Formula  Space group  Functional  Energy above hull [meV/atom]  Cohesive energy [eV/atom]  States at Fermi level [per eV per atom]  Unenhanced Sommerfeld coefficient [mJ/(mol K²)]  Density [g/cm³]
Zr5Ga2Ge  I4/mcm  r2SCAN  52  5.39  0.68  12.80  6.86